Computed values

potassium lanthanum fluoride (space group P4/mmm, #123) by PBEsol -> lowest optical phonon frequency at Γ (imaginary shown as negative) 117.7 cm-1, average lattice thermal conductivity at 300 K 4.428 W m-1 K-1, lattice thermal conductivity perpendicular to the c axis at 300 K 5.494 W m-1 K-1, κL,c(300 K) 2.295 W m-1 K-1, directionally averaged lattice thermal conductivity at 300 K without isotope scattering 4.431 W m-1 K-1
Cs2MnI6 (space group Fm-3m) by SevenNet-l3i5 (machine-learned potential) -> lowest optical phonon frequency at Γ (imaginary shown as negative) 20.42 cm-1
TiTaNbRu₃ (space group P3m1, #156) by PBEsol -> lowest optical phonon frequency at Γ (imaginary shown as negative) 107.5 cm-1
CaPbSe₂ (space group R3̄m, #166) by PET-MAD-S 1.6 (machine-learned potential) -> lowest optical phonon frequency at Γ (imaginary shown as negative) 58.43 cm-1, average lattice thermal conductivity at 300 K 1.784 W m-1 K-1, lattice thermal conductivity perpendicular to the c axis at 300 K 1.723 W m-1 K-1, κL,c(300 K) 1.905 W m-1 K-1, directionally averaged lattice thermal conductivity at 300 K without isotope scattering 1.796 W m-1 K-1
L12 Fe₃Ga (space group Pm3̄m, #221) by HSE06 -> lowest optical phonon frequency at Γ (imaginary shown as negative) 193.1 cm-1
β-zirconium monosilicide (space group Cmcm, #63) by vdW-DF2 -> lowest optical phonon frequency at Γ (imaginary shown as negative) 136.0 cm-1
Sn₂Si₃C₃ (space group Pm, #6), +0.5% biaxial strain in the (100) plane by PBEsol -> lowest optical phonon frequency at Γ (imaginary shown as negative) 75.53 cm-1
ScHfBi (space group P4/nmm) by PET-OMAD-S (machine-learned potential) -> lowest optical phonon frequency at Γ (imaginary shown as negative) 66.58 cm-1
SrCaHf2N4 (space group P4mm) by r2SCAN+D3(BJ)-ATM -> lowest optical phonon frequency at Γ (imaginary shown as negative) -55.59 cm-1, average high-frequency dielectric constant 6.013, polarization-averaged long-wavelength refractive index 2.452
IrAuSn₄ (space group P4/mmm, #123) by PBEsol -> lowest optical phonon frequency at Γ (imaginary shown as negative) 62.33 cm-1, phonon-limited in-plane resistivity ρab at 300 K 21.53 μΩ·cm, e-ph resistivity at 300 K (I ∥ c) 17.12 μΩ·cm, dimensionless electron–phonon coupling λel-ph 0.429, electron MFP at 300 K 8.706 nm
CaAgZnSi₂ (space group I4̄m2, #119), +3% biaxial strain in the (001) plane by LDA -> lowest optical phonon frequency at Γ (imaginary shown as negative) 55.95 cm-1
Cd₃In (space group Pm3̄m, #221) by r2SCAN -> lowest optical phonon frequency at Γ (imaginary shown as negative) 56.68 cm-1